{"compound": "Zr5As2Te4", "space_group": "No. 166", "method": "r2SCAN+rVV10", "frequency of the highest optical mode at q = 0 neglecting LO–TO splitting [cm⁻¹]": 252}
{"compound": "Au5Zn4Ge", "space_group": "No. 123", "system": "pressure: 16 GPa", "method": "rev-vdW-DF2", "DOS within ~0.2 eV of EF [states/eV per atom]": 0.216}
{"compound": "2L-VO(OH)2", "method": "r2SCAN+rVV10", "reversible work of separation per unit interface area [J m⁻²]": 0.903, "shear stiffness [GPa/nm]": 174, "interlayer gap between outermost atomic planes [Å]": 0.455}
{"compound": "P63/mmc CrSb(0001) on R3m InSe(0001)", "method": "r2SCAN+rVV10 with HSE06 band edges", "remark": "this method failed a lab check: a barrier's change between two metals on one substrate", "Schottky barrier Φn [eV]": 0.820, "Schottky barrier Φp [eV]": 0.304}
{"compound": "NbPtSe2Te2", "space_group": "P-3m1", "method": "r2SCAN+rVV10", "volumetric mass density [g cm⁻³]": 7.955, "⟨dNN⟩ [Å]": 2.657, "unit-cell edge length a [Å]": 3.711, "c [Å]": 12.27, "mean distance between the niobium site and the 6 closest atoms [Å]": 2.802}
{"compound": "crystalline HfWC2 on a-ZrO2, interfacial oxygen 4.5 nm⁻²", "method": "r2SCAN", "remark": "a learned potential made the glass; this method failed its lab check", "effective workfunction Φ_eff [eV]": 3.734}
{"compound": "GaSiO3", "space_group": "P-31m", "system": "temperature: 1000, phases: crystal", "method": "r2SCAN+rVV10", "V_cryst (AIMD, 1000 K) [Å³/atom]": 11.55}
{"compound": "Cs2PdH4", "space_group": "No. 136", "system": "+2.4% uniaxial deformation along [001]", "method": "r2SCAN", "lowest zone-center optical phonon frequency (negative if imaginary) [cm⁻¹]": 31.90, "⟨ε∞⟩": 2.767, "direction-averaged n(0)": 1.663, "signed birefringence (nε − nω)": 0.018}
{"compound": "BiInF8", "space_group": "No. 65", "system": "(010) slab", "method": "HSE06, as a correction to r2SCAN+rVV10", "surface IP (HSE06) [eV]": 11.45, "electron affinity χ of the lowest-energy surface calculated with HSE06 [eV]": 8.36}
{"compound": "LiSr7GdMg7O16", "space_group": "No. 6", "method": "r2SCAN", "remark": "the magnetic order is undecided", "largest atom-resolved magnetic moment [μ_B]": 6.87, "μ0M [T]": 0.20, "energy by which FM order is favored over the best competing order [meV per magnetic atom]": 0.0}
{"compound": "Si2CN4(100) [Aea2]/silver indium selenide (110) [I-42d] heterojunction", "method": "r2SCAN+rVV10 with HSE06 band edges", "valence band offset (Si2CN4 relative to AgInSe2) [eV]": -1.11, "conduction band offset (Si2CN4 relative to AgInSe2) [eV]": 3.77}
{"compound": "Sr4MnFe3O12", "space_group": "No. 229", "method": "HSE06", "calculated electronic band gap [eV]": 0.00}